Computed values

Compound & Space group & Case & Method & Remark & Result \\
\hline
Al$_{7}$BN$_{8}$ & No. 8 & Zr$_{\mathrm{Al}}$, site 4b at 0.34 0.24 0.17 & DD-RSH-CAM & further charges may be stable & ZPL position for hole capture by a center of charge 0 4.27 eV; Franck–Condon relaxation energy on hole trapping by the 0 charge state 0.95 eV; mean phonon energy ħω for hole capture at q = 0 87 meV; Huang–Rhys factor S (lower bound, hole capture, q = 0) 10.9; classical barrier for nonradiative hole capture in charge state 0 2.87 eV; PL band maximum ħω_max for radiative capture of a VBM hole in charge state 0 3.31 eV \\
1T-ZrS$_{2}$ & - & P$_{\mathrm{S}}$ & r2SCAN+rVV10 with HSE06 band edges & - & zero-phonon line (ZPL) for electron capture at q = 0 1.11 eV; d$_{FC}$ (electron capture, initial charge state 0) 0.46 eV; mean phonon energy of the q → q − 1 electron-capture transition with q = 0 30 meV; lower bound on the Huang–Rhys factor S for electron capture in charge state 0 15.2; classical NMP barrier (e⁻ capture, initial charge state 0) 0.23 eV; PL band maximum ħω_max for radiative capture of a CBM electron in charge state 0 0.65 eV \\
AlMg$_{2}$AgTe$_{4}$ & No. 121 & V$_{\mathrm{Al}}$ & r2SCAN+rVV10 with HSE06 band edges & - & zero-phonon line (ZPL) for electron capture at q = 0 1.62 eV; d$_{FC}$ (electron capture, initial charge state 0) 1.15 eV; mean phonon energy of the q → q − 1 electron-capture transition with q = 0 15 meV; lower bound on the Huang–Rhys factor S for electron capture in charge state 0 76.4; classical NMP barrier (e⁻ capture, initial charge state 0) 0.05 eV \\
Pt$_{2}$Ba$_{5}$O$_{9}$ & No. 150 & N$_{\mathrm{O}}$, site 3f at 0.15 0 0.5 & r2SCAN with HSE06 band edges & - & zero-phonon line (ZPL) for electron capture at q = 0 1.90 eV; d$_{FC}$ (electron capture, initial charge state 0) 0.63 eV; mean phonon energy of the q → q − 1 electron-capture transition with q = 0 52 meV; lower bound on the Huang–Rhys factor S for electron capture in charge state 0 12.0; classical NMP barrier (e⁻ capture, initial charge state 0) 0.65 eV; PL band maximum ħω_max for radiative capture of a CBM electron in charge state 0 1.27 eV \\
TiCu$_{2}$Se$_{3}$ & No. 12 & Fe$_{\mathrm{Cu}}$, site 4i at 0.04 0 0.16 & r2SCAN with HSE06 band edges & - & zero-phonon line (ZPL) for electron capture at q = +1 0.61 eV; d$_{FC}$ (electron capture, initial charge state +1) 0.16 eV; mean phonon energy of the q → q − 1 electron-capture transition with q = +1 19 meV; lower bound on the Huang–Rhys factor S for electron capture in charge state +1 8.4; classical NMP barrier (e⁻ capture, initial charge state +1) 0.30 eV; PL band maximum ħω_max for radiative capture of a CBM electron in charge state +1 0.44 eV \\
wurtzite AlN & - & Pt$_{\mathrm{Al}}$ & hybrid DFT (HSE06) & - & ZPL position for hole capture by a center of charge -1 2.83 eV; Franck–Condon relaxation energy on hole trapping by the -1 charge state 0.62 eV; mean phonon energy ħω for hole capture at q = -1 72 meV; Huang–Rhys factor S (lower bound, hole capture, q = -1) 8.5; classical barrier for nonradiative hole capture in charge state -1 2.00 eV; PL band maximum ħω_max for radiative capture of a VBM hole in charge state -1 2.22 eV \\
rutile SnO$_{2}$ & - & K$_{\mathrm{Sn}}$ & hybrid DFT (HSE06) & further charges may be stable & ZPL position for hole capture by a center of charge -2 1.61 eV; Franck–Condon relaxation energy on hole trapping by the -2 charge state 0.91 eV; mean phonon energy ħω for hole capture at q = -2 33 meV; classical barrier for nonradiative hole capture in charge state -2 0.13 eV; PL band maximum ħω_max for radiative capture of a VBM hole in charge state -2 0.70 eV; luminescence band width at 300 K for capture of a hole by the defect with charge -2 0.54 eV \\
Ga$_{5}$Sc$_{3}$O$_{12}$ & No. 230 & Zr$_{\mathrm{Sc}}$ & r2SCAN with HSE06 band edges & further charges may be stable & ZPL position for hole capture by a center of charge 0 4.64 eV; Franck–Condon relaxation energy on hole trapping by the 0 charge state 0.80 eV; mean phonon energy ħω for hole capture at q = 0 69 meV; Huang–Rhys factor S (lower bound, hole capture, q = 0) 11.6; classical barrier for nonradiative hole capture in charge state 0 4.58 eV; PL band maximum ħω_max for radiative capture of a VBM hole in charge state 0 3.84 eV \\
Sr$_{2}$TeF$_{2}$ & No. 139 & Eu$_{\mathrm{Sr}}$ & r2SCAN with HSE06 band edges & - & zero-phonon line (ZPL) for electron capture at q = +1 2.61 eV; d$_{FC}$ (electron capture, initial charge state +1) 0.35 eV; mean phonon energy of the q → q − 1 electron-capture transition with q = +1 30 meV; lower bound on the Huang–Rhys factor S for electron capture in charge state +1 11.6; classical NMP barrier (e⁻ capture, initial charge state +1) 3.70 eV; PL band maximum ħω_max for radiative capture of a CBM electron in charge state +1 2.26 eV \\
Ti$_{3}$Mg$_{2}$O$_{8}$ & No. 186 & Mg$_{\mathrm{Ti}}$ & r2SCAN with HSE06 band edges & further charges may be stable & zero-phonon line (ZPL) for electron capture at q = -1 2.72 eV; d$_{FC}$ (electron capture, initial charge state -1) 1.37 eV; mean phonon energy of the q → q − 1 electron-capture transition with q = -1 57 meV; lower bound on the Huang–Rhys factor S for electron capture in charge state -1 24.2; classical NMP barrier (e⁻ capture, initial charge state -1) 0.33 eV; PL band maximum ħω_max for radiative capture of a CBM electron in charge state -1 1.35 eV \\
WScN$_{3}$ & No. 11 & W$_{\mathrm{i}}$ & r2SCAN with HSE06 band edges & further charges may be stable & ZPL position for hole capture by a center of charge +3 1.46 eV; Franck–Condon relaxation energy on hole trapping by the +3 charge state 0.52 eV; mean phonon energy ħω for hole capture at q = +3 60 meV; Huang–Rhys factor S (lower bound, hole capture, q = +3) 8.6; classical barrier for nonradiative hole capture in charge state +3 0.44 eV; PL band maximum ħω_max for radiative capture of a VBM hole in charge state +3 0.95 eV \\
MgZnSeS & R3m & Li on Zn's site & r2SCAN with HSE06 band edges & further charges may be stable & zero-phonon line (ZPL) for electron capture at q = 0 2.42 eV \\
NbSr$_{2}$N$_{3}$ & No. 15 & Sr$_{\mathrm{i}}$ & r2SCAN with HSE06 band edges & further charges may be stable & ZPL position for hole capture by a center of charge +1 2.29 eV; Franck–Condon relaxation energy on hole trapping by the +1 charge state 0.78 eV; PL band maximum ħω_max for radiative capture of a VBM hole in charge state +1 1.51 eV; luminescence band width at 300 K for capture of a hole by the defect with charge +1 0.53 eV \\
CaHfS3 & Pnma & interstitial S & r2SCAN with HSE06 band edges & further charges may be stable & zero-phonon line (ZPL) for electron capture at q = +2 1.89 eV; d$_{FC}$ (electron capture, initial charge state +2) 1.73 eV \\
KS$_{2}$O$_{3}$ & No. 9 & N$_{\mathrm{O}}$, site 4a at 0.12 0.06 0.44 & r2SCAN with HSE06 band edges & - & zero-phonon line (ZPL) for electron capture at q = 0 2.96 eV; mean phonon energy of the q → q − 1 electron-capture transition with q = 0 82 meV; emission linewidth at 300 K for electron capture by the 0 charge state 0.81 eV \\